NbNSe [#59] | DFT-r2SCAN | cell volume (Z = 2): 116.2 Å³ | volume per atom: 19.36 Å³
Pd4Fe3 [#12] | DFT-r2SCAN | cell volume (Z = 2): 195.2 Å³ | volume per atom: 13.94 Å³
Cu2BaTe2Se6 [#2] | r2SCAN+rVV10 | cell volume (Z = 1): 299.3 Å³
tetragonal TiPbO3 | DFT-PBEsol (remark: doubtful: it relaxed to a cell whose proportions differ from the given one's by over 8%) | cell volume (5 atoms): 62.88 Å³
ZrSc8N6 [#148] | DFT-r2SCAN | cell volume (hexagonal axes): 640.0 Å³ | number of atoms in the cell: 45
Al3Sc3N2O6 [#12] | r2SCAN+D3(BJ)-ATM | cell volume (28 atoms): 299.2 Å³
Ga2Pt2Mg3Na [#156] | DFT-PBEsol | cell volume: 145.5 Å³ | number of formula units Z: 1 | volume per atom: 18.19 Å³
CaSrNBr [#164] | SG4 | cell volume: 175.1 Å³ | number of formula units Z: 2
CrRe4Si3 [#140] | SevenNet-0 (machine-learned potential) | cell volume: 433.3 Å³ | number of atoms in the cell: 32 | volume per atom: 13.54 Å³
WSSe [#164] | PBE+rVV10L | cell volume (Z = 2): 117.5 Å³
MoCuO3 [#2] | DFT-r2SCAN | cell volume: 1028 Å³ | number of atoms in the cell: 80
ZrV6Ge6 [P6/mmm] | DFT-r2SCAN | cell volume: 193.8 Å³ | number of atoms in the cell: 13 | volume per atom: 14.91 Å³
Zn3CdS4 [#156] | DFT (LDA) | cell volume (8 atoms): 162.1 Å³
AuCaSi [#51] | DFT-PBEsol | cell volume: 129.0 Å³ | number of formula units Z: 2
Ni2Y2CGe2 [#12] | DFT-PBEsol | cell volume (14 atoms): 221.3 Å³
Y2MgCu2 [C2/c] | DFT-r2SCAN | cell volume (Z = 4): 429.4 Å³
BAs [#194] | rev-vdW-DF2 | cell volume: 73.26 Å³ | number of atoms in the cell: 4 | volume per atom: 18.32 Å³
BiPtBaK [#40] | r2SCAN+rVV10 | cell volume (16 atoms): 542.7 Å³
HfSiC2 [#160] | MACE-MPA-0 (machine-learned potential) | cell volume (hexagonal axes): 161.4 Å³ | number of formula units Z: 3
Ga2Zn3CdAg2S8 [#1] | DFT-PBEsol | cell volume (16 atoms): 331.5 Å³
Sn2PuNaTe4 [#10] | r2SCAN+rVV10 | cell volume (8 atoms): 257.5 Å³
SnCa4P [#123] | DFT-PBEsol | cell volume: 180.0 Å³ | number of formula units Z: 1
Al4GaCuO8 [#216] | DFT-r2SCAN | cell volume: 525.3 Å³ | number of atoms in the cell: 56 | volume per atom: 9.380 Å³
Al3InZn2O8 [#8] | DFT-PBEsol | cell volume: 293.4 Å³ | number of formula units Z: 2
α-PbO [P4/nmm] | DFT (LDA) | cell volume: 75.18 Å³ | number of formula units Z: 2 | volume per atom: 18.80 Å³
BiTi2SbAs2 [#8] | HISS | cell volume: 231.4 Å³ | number of atoms in the cell: 12
In3Ga5N8 [#156] | GFN1-xTB (tight binding) | cell volume: 230.7 Å³ | number of atoms in the cell: 16
In5Ga2Sb3As4 [R3m] | CHGNet 0.3.0 (machine-learned potential) | cell volume (hexagonal axes, 42 atoms): 1278 Å³ | volume per atom: 30.43 Å³
TcLi2Cl6 [#5] | DFT-r2SCAN | cell volume (18 atoms): 404.6 Å³
Mn12Ho [#119] | DFT-r2SCAN | cell volume (26 atoms): 411.3 Å³ | volume per atom: 15.82 Å³
Na2O [Pn-3m] | rVV10 | cell volume: 127.3 Å³ | number of formula units Z: 2 | volume per atom: 21.21 Å³
Ti2YKO6 [#121] | MACE-MPA-0+D3(BJ) (machine-learned potential) | cell volume (20 atoms): 228.7 Å³ | volume per atom: 11.44 Å³